DFT results

Crystal	Symmetry	Functional	Formation energy [eV/atom]
Ba2YCu4O8	Cmmm	rVV10	-1.87